First-principles data

Formula  Symmetry  System  Functional  Remark  Result
Mo3Mn  Pm-3n  double counting: fixed, bands: r2scan, kelvin: 600  r2SCAN+DMFT at 600 K with a fixed double counting, paramagnetic  -  energy gap from paramagnetic DMFT 0.0 eV; largest dynamically screened local magnetic moment along a single axis in the paramagnetic phase (DMFT) 1.03 μB; largest instantaneous local magnetic moment along one axis from DMFT 2.32 μB
palladium monoselenide  P42/mmc  -  r2SCAN  -  imaginary part of the interband dielectric function at 0.5 eV 2.1; imaginary part of the interband dielectric function at 0.75 eV 2.8; imaginary part of the interband dielectric function at 1 eV 5.2; imaginary part of the interband dielectric function at 1.25 eV 8.4; imaginary part of the interband dielectric function at 1.5 eV 14; imaginary part of the interband dielectric function at 2 eV 21
Ba2Pd6AgB  R-3m  -  r2SCAN  -  L* (CIELAB colour) 78; CIELAB red-green coordinate a* 1; b* coordinate in CIELAB colour space 3; chroma C* 3
Ti2Ag  I4/mmm  -  r2SCAN  -  absorption cross section per unit volume of a small sphere in water from 400 to 700 nm 14 μm²/μm³; absorption cross section per unit volume of a small sphere in water from 700 to 1350 nm 3.8 μm²/μm³
MgHg3Se4  P-43m  -  HSE06 + SOC  -  intrinsic carrier density at 600 K 2.2e+16 cm^-3; intrinsic carrier density at 900 K 3.6e+17 cm^-3
C10H10CdI2N10  P-1  -  r2SCAN+rVV10  -  Vzz(Cd) 2.42 ×10²¹ V/m²; cadmium electric field gradient (EFG) asymmetry parameter 0.58
h-terbium indate  -  -  r2SCAN  4f levels left out  band gap pressure coefficient 23.1 meV/GPa; calculated change in band gap per unit volumetric strain -3.70 eV; calculated dE_g^dir/d ln V -3.94 eV; bulk modulus under hydrostatic loading 160 GPa
Y3Au2Al4  C2/m  -  r2SCAN  -  density of states at the Fermi energy 0.38 per eV per atom
Pt5Cu6Ag  Cmmm  -  r2SCAN  -  5d orbital population per Pt atom (occupied states) 9.2; normalized first moment of the occupied Pt 5d projected density of states about EF -2.88 eV; 3d orbital population per Cu atom (occupied states) 9.7; normalized first moment of the occupied Cu 3d projected density of states about EF -2.28 eV; 4d orbital population per Ag atom (occupied states) 9.8; normalized first moment of the occupied Ag 4d projected density of states about EF -4.77 eV
Heusler HoPd2Sn  -  -  r2SCAN  -  plasma energy ħω_p 4.69 eV; rms electron group velocity at EF 6.02 ×10⁵ m/s; ρλ 14.2 ×10⁻¹⁶ Ω m²
TaMo2  Cmcm  -  EAM (force field)  -  lowest q = 0 optical phonon frequency ν_opt (minus sign if imaginary) 101.2 1/cm
YVO4  I41/amd  O vacancy  r2SCAN with HSE06 band edges  further charges may be stable  (+1/+2) CTL above the VBM 2.87 eV; (+1/+2) CTL below the CBM 1.62 eV; (0/+1) CTL above the VBM 3.58 eV; (0/+1) CTL below the CBM 0.92 eV
Cu2ZnSiTe2S2  C2  CB electrons  HSE06 + SOC  -  600 K Seebeck coefficient when doped to 1e+18 carriers per cubic centimeter -479 uV/K; 600 K Seebeck coefficient when doped to 1e+19 carriers per cubic centimeter -292 uV/K; 600 K Seebeck coefficient when doped to 1e+20 carriers per cubic centimeter -142 uV/K; 600 K Seebeck coefficient when doped to 1e+21 carriers per cubic centimeter -62 uV/K
half-Heusler HfRuSb  -  -  r2SCAN  -  distance between the nearest hafnium and ruthenium atoms 2.72 Å; distance between the nearest ruthenium and antimony atoms 2.72 Å
Ba3Ga4O9  P-1  CB electrons  HSE06 + SOC  -  max. power factor/τ (T = 300 K) 2.6 ×10¹⁰ W/(m K² s); max. power factor/τ (T = 600 K) 7.2 ×10¹⁰ W/(m K² s); max. power factor/τ (T = 900 K) 13 ×10¹⁰ W/(m K² s)
Ba2Ag3AuBi4  P-4m2  -  r2SCAN+rVV10  -  Fermi-level density of states g(EF) in the presence of SOC 0.34 per eV per atom